| crystal | symmetry | experimental value | method | result |
|---|---|---|---|---|
| BaGaAl | P$\bar{6}$m2, #187 | - | r2SCAN meta-GGA | density 4.32 g/cm³; cohesive energy 3.26 eV/atom |
| perovskite KMgF$_{3}$ | Pm$\bar{3}$m, #221 | density = 3.15 g/cm³ (perovskite) | r2SCAN meta-GGA | density 3.17 g/cm³; energy above competing phases -32 meV/atom; cohesive energy 4.62 eV/atom |
| Li$_{4}$Fe$_{3}$RuO$_{8}$ | R$\bar{3}$m, #166 | - | r2SCAN+U | density 4.82 g/cm³; energy above competing phases 42 meV/atom; states at Fermi level 0.19 per eV per atom |
| AgAuI$_{2}$ | P$\bar{4}$m2, #115 | - | r2SCAN meta-GGA | density 6.70 g/cm³; energy above competing phases 99 meV/atom; cohesive energy 2.30 eV/atom |
| BaGe3 | I4/mmm | - | r2SCAN meta-GGA | density 5.99 g/cm³; energy above competing phases 142 meV/atom; cohesive energy 3.75 eV/atom; states at Fermi level 0.40 per eV per atom |
| Ca$_{2}$ZnN$_{2}$ | I4/mmm, #139 | - | r2SCAN+rVV10 | density 3.65 g/cm³; energy above competing phases -113 meV/atom; cohesive energy 4.05 eV/atom |
| PaNSe | P4/nmm, #129 | - | r2SCAN meta-GGA | density 10.11 g/cm³; cohesive energy 6.58 eV/atom |
| ReNF$_{4}$ | P1, #1 | - | r2SCAN+rVV10 | density 5.21 g/cm³; energy above competing phases 112 meV/atom; cohesive energy 4.50 eV/atom |
| half-Heusler ScNiBi | - | - | r2SCAN meta-GGA | density 8.67 g/cm³; energy above competing phases -142 meV/atom; cohesive energy 4.36 eV/atom |
| NiPd$_{3}$Be | P4mm, #99 | - | r2SCAN meta-GGA | density 10.20 g/cm³; cohesive energy 4.42 eV/atom; states at Fermi level 0.738 per eV per atom |
| Hg2PCl2 | C2/m | - | r2SCAN meta-GGA | density 6.93 g/cm³; energy above competing phases -21 meV/atom; cohesive energy 1.97 eV/atom |
| NbBO$_{4}$ | I4$_{1}$/a, #88 | NbBO4 (zircon type, I41/amd): density = 5.27 g/cm³ (X-ray density) | DFT (PBE) | density 5.56 g/cm³; energy above competing phases 203 meV/atom; cohesive energy 6.63 eV/atom |
| Co5O4(PO4) | I-4m2 | - | r2SCAN meta-GGA | density 5.40 g/cm³; cohesive energy 4.97 eV/atom |
| YbAuHg | P$\bar{6}$2m, #189 | - | r2SCAN meta-GGA | density 13.82 g/cm³; energy above competing phases -28 meV/atom; cohesive energy 2.69 eV/atom; states at Fermi level 0.75 per eV per atom |
| CuBr$_{2}$Cl$_{5}$ | P2$_{1}$/m, #11 | - | r2SCAN+rVV10 | density 3.04 g/cm³; cohesive energy 2.02 eV/atom |
| Cu$_{4}$Rh$_{5}$O$_{10}$ | C2/m, #12 | - | r2SCAN meta-GGA | density 6.61 g/cm³; energy above competing phases 41 meV/atom; cohesive energy 4.53 eV/atom; states at Fermi level 0.31 per eV per atom |